Computed values

WPI (space group P-6m2) by rev-vdW-DF2 -> unit-cell volume (6 atoms) 122.2 Å³
FeMgLiF₆ (space group Cmmm) by r2SCAN+U -> unit cell volume 390.2 Å³, number of formula units Z 4
Cr2RhCu (space group P4/mmm) by DFT-PBEsol -> conventional cell volume 48.20 Å³, number of atoms in the cell 4
Cs2AgBiCl6 double perovskite (space group Fm-3m) by r2SCAN+rVV10 -> unit-cell volume 1232 Å³, number of atoms in the cell 40
GeHgS₂ (space group P-3m1) by PET-OMAD-S (machine-learned potential) -> cell volume V 86.54 Å³, number of formula units Z 1
RhRbAs (space group P4/nmm) by r2SCAN+rVV10 -> unit cell volume 180.3 Å³, number of atoms in the cell 6
ZrHf₂Se₆ (space group P-3m1) by r2SCAN+rVV10 -> cell volume (9 atoms) 228.2 Å³, volume per atom 25.35 Å³
MoCu₂O₄ (space group I4₁/amd) by DFT-PBE -> unit cell volume 444.4 Å³, number of atoms in the cell 28, volume per atom 15.87 Å³
HfTi6In (space group P-6m2) by DFT-PBEsol -> unit cell volume (8 atoms) 142.0 Å³
Sc₂AsS (space group R-3m) by LAK -> volume of the unit cell (hexagonal axes) 236.9 Å³, number of formula units Z 3, volume per atom 19.75 Å³
ZnMnHg₂S₂Se₂ (space group P1) by DFT-PBEsol -> cell volume V (Z = 1) 190.6 Å³
CuAu-type BiNa by SevenNet-0 (machine-learned potential) -> cell volume 58.31 Å³, number of formula units Z 1, volume per atom 29.15 Å³